| Crystal | Space group | Method | per-axis rms displacement of Cu atoms from equilibrium at 298 K [angstrom] | per-axis rms displacement of Be atoms from equilibrium at 298 K [angstrom] | per-axis rms displacement of Sn atoms from equilibrium at 298 K [angstrom] | per-axis rms displacement of Te atoms from equilibrium at 298 K [angstrom] |
|---|---|---|---|---|---|---|
| Cu2BeSnTe4 | I-4 | r²SCAN+rVV10 | 0.124 | 0.115 | 0.102 | 0.100 |